First-principles data

Within r2SCAN, cubic CrRu2Sb in No. 225 is found to have a shear modulus of 98.4 GPa, a Young's modulus of 256 GPa, a Poisson's coefficient ν of 0.30, a theoretical density of 10.4 g cm⁻³, a bulk modulus under hydrostatic loading of 216 GPa and a universal anisotropy index A^U of 0.88.

Within r2SCAN, rhombohedral Al6PdSi4Y2 in No. 166 is found to have a shear modulus of 52.0 GPa, a Young's modulus of 131 GPa, a Poisson's coefficient ν of 0.26, a theoretical density of 3.67 g cm⁻³, a bulk modulus under hydrostatic loading of 89.9 GPa and a universal anisotropy index A^U of 0.25.

tetragonal Al4IrOs2 in No. 139 was studied in r2SCAN, where its shear modulus equals 137 GPa and its Young's modulus equals 342 GPa.

cubic Ga4Pd4Sr3 in No. 217 was studied in r2SCAN, where its shear modulus equals 30.8 GPa, its Young's modulus equals 81.3 GPa, its Poisson's coefficient ν equals 0.32, its theoretical density equals 6.61 g cm⁻³, its bulk modulus under hydrostatic loading equals 76.3 GPa and its universal anisotropy index A^U equals 0.25.

tetragonal Al2Au2Eu in No. 129 was studied in r2SCAN, where its shear modulus equals 31.6 GPa, its Young's modulus equals 84.8 GPa, its Poisson's coefficient ν equals 0.34, its theoretical density equals 9.69 g cm⁻³, its bulk modulus under hydrostatic loading equals 88.7 GPa and its universal anisotropy index A^U equals 0.47.

hexagonal Ba2Si3Zn6 in No. 189 was studied in r2SCAN, where its shear modulus equals 35.1 GPa, its Young's modulus equals 87.7 GPa, its Poisson's coefficient ν equals 0.25, its theoretical density equals 5.46 g cm⁻³, its bulk modulus under hydrostatic loading equals 58.1 GPa and its universal anisotropy index A^U equals 0.32.

Within r2SCAN, orthorhombic Mg2Pt2RhY3Zn in No. 38 is found to have a shear modulus of 32.6 GPa, a Young's modulus of 87.6 GPa, a Poisson's coefficient ν of 0.34, a theoretical density of 7.88 g cm⁻³, a bulk modulus under hydrostatic loading of 93.7 GPa and a universal anisotropy index A^U of 0.49.

orthorhombic F11PrZr2 in No. 72 was studied in r2SCAN, where its shear modulus equals 47.4 GPa, its Young's modulus equals 121 GPa, its Poisson's coefficient ν equals 0.27, its theoretical density equals 4.07 g cm⁻³, its bulk modulus under hydrostatic loading equals 84.0 GPa and its universal anisotropy index A^U equals 0.60.

Within r2SCAN, hexagonal AgAsSr in No. 194 is found to have a shear modulus of 35.0 GPa, a Young's modulus of 86.8 GPa, a Poisson's coefficient ν of 0.24, a theoretical density of 6.01 g cm⁻³, a bulk modulus under hydrostatic loading of 52.0 GPa and a universal anisotropy index A^U of 0.38.

Within r2SCAN, tetragonal Pd9Sc2Ti in No. 123 is found to have a shear modulus of 72.3 GPa, a Young's modulus of 190 GPa, a Poisson's coefficient ν of 0.31, a theoretical density of 9.87 g cm⁻³, a bulk modulus under hydrostatic loading of 170 GPa and a universal anisotropy index A^U of 0.77.

Within r2SCAN, tetragonal F11Pd2Sr in No. 140 is found to have a shear modulus of 22.0 GPa, a Young's modulus of 57.4 GPa, a Poisson's coefficient ν of 0.31, a theoretical density of 3.99 g cm⁻³, a bulk modulus under hydrostatic loading of 47.9 GPa and a universal anisotropy index A^U of 0.24.

monoclinic N5O2Zr5 in No. 12 was studied in r2SCAN, where its shear modulus equals 128 GPa, its Young's modulus equals 326 GPa, its Poisson's coefficient ν equals 0.27, its theoretical density equals 6.45 g cm⁻³, its bulk modulus under hydrostatic loading equals 237 GPa and its universal anisotropy index A^U equals 0.78.